Computed values

Formula, Space group, Theory, Remark, Result
CrTiCa2O6, "P4/mmm, No. 123", DFT-PBE, -, volume of the unit cell (10 atoms) 112.8 Å³
Na2H4Te2O7, "P-1, No. 2", r2SCAN+rVV10, -, volume of the unit cell 372.3 Å³; number of atoms in the cell 30
CdHg2S3, "C2, No. 5", hybrid DFT (HSE06), -, volume of the unit cell (12 atoms) 307.6 Å³; volume per atom 25.63 Å³
HfTi3C4, Pm-3m, DFT (r2SCAN), -, volume of the unit cell 86.32 Å³; number of atoms in the cell 8; volume per atom 10.79 Å³
L12 Pt3Ni, "Pm-3m, No. 221", MEAM (force field), -, volume of the unit cell 56.32 Å³; number of atoms in the cell 4; volume per atom 14.08 Å³
γ-CuTi, "P4/nmm, No. 129", DFT-PBE, -, volume of the unit cell 57.69 Å³; number of formula units Z 2
Ga3In3SbAs5, "Pmm2, No. 25", DFT (r2SCAN), -, volume of the unit cell (Z = 1) 318.6 Å³
MoW6, "C2/m, No. 12", DFT (r2SCAN), -, volume of the unit cell (Z = 2) 223.1 Å³
Ga2Al6Mn, "P-62m, No. 189", DFT (r2SCAN), -, volume of the unit cell 138.6 Å³; number of formula units Z 1
Zn2Fe3Ti2, "P6/mmm, No. 191", DFT-PBE, -, volume of the unit cell 95.20 Å³; number of atoms in the cell 7
ordered HgS0.25Te0.75, "Amm2, No. 38", DFT (r2SCAN), doubtful: two programs disagree under PBEsol, volume of the unit cell 528.5 Å³; number of atoms in the cell 16; volume per atom 33.03 Å³
La2YGa2, P4/mbm, DFT (r2SCAN), -, volume of the unit cell 287.0 Å³; number of atoms in the cell 10
Ba2PbSnO6, Fm-3m, MACE-MPA-0+D3(BJ) (machine-learned potential), -, volume of the unit cell (40 atoms) 609.0 Å³; volume per atom 15.22 Å³
Pd2PtP, Pnma, DFT (r2SCAN), -, volume of the unit cell (Z = 4) 237.4 Å³; volume per atom 14.84 Å³
Al6Rh4NbTa, "I4/mmm, No. 139", HISS, -, volume of the unit cell 338.2 Å³; number of formula units Z 2
CdKSb, "P63/mmc, No. 194", r2SCAN+rVV10, -, volume of the unit cell (6 atoms) 200.9 Å³; volume per atom 33.48 Å³
SnSi5, "Cmc21, No. 36", DFT (r2SCAN), -, volume of the unit cell (Z = 4) 569.0 Å³; volume per atom 23.71 Å³
Ag2InGaO4, P-3m1, DFT (r2SCAN), -, volume of the unit cell 107.1 Å³; number of formula units Z 1
HfPtTe4, P2/m, rVV10, -, volume of the unit cell (Z = 1) 179.5 Å³
AlGaBiSe4, "P4/nnc, No. 126", r2SCAN+rVV10, -, volume of the unit cell 755.4 Å³; number of atoms in the cell 28
ordered In0.8Al0.2P, "Imm2, No. 44", DFT (r2SCAN), -, volume of the unit cell 491.9 Å³; number of atoms in the cell 20; volume per atom 24.59 Å³
In2Co2Y5, "P-1, No. 2", DFT (r2SCAN), -, volume of the unit cell (Z = 2) 450.7 Å³
Pd2CoTi3Ge3, "Amm2, No. 38", DFT-PBE, -, volume of the unit cell 273.0 Å³; number of formula units Z 2
Y2CuAl3, P3m1, MACE-MPA-0 (machine-learned potential), -, volume of the unit cell 122.9 Å³; number of formula units Z 1
Ba6In2ON, Fm-3m, hybrid DFT (HSE06), -, volume of the unit cell 1366 Å³; number of formula units Z 4; volume per atom 34.15 Å³
Ag(C2H6N2S)(CN), "P-1, No. 2", r2SCAN+rVV10, -, volume of the unit cell (28 atoms) 310.8 Å³; volume per atom 11.10 Å³
ordered Rb0.5K0.5NaSe, "P4mm, No. 99", DFT (r2SCAN), -, volume of the unit cell (6 atoms) 179.6 Å³
Co4Sb3AsS4, "P1, No. 1", DFT-PBEsol, -, volume of the unit cell (12 atoms) 185.8 Å³
TlTbCl4, C2/c, r2SCAN+rVV10, -, volume of the unit cell 776.4 Å³; number of formula units Z 4; volume per atom 32.35 Å³
Ni2N, "P4/mmm, No. 123", DFT (r2SCAN), -, volume of the unit cell 28.08 Å³; number of atoms in the cell 3
NiCoSrBaO5, "Pmmm, No. 47", DFT-PBE, -, volume of the unit cell 117.6 Å³; number of atoms in the cell 9
Zr2AuC, Cmcm, DFT (r2SCAN), -, volume of the unit cell 266.4 Å³; number of formula units Z 4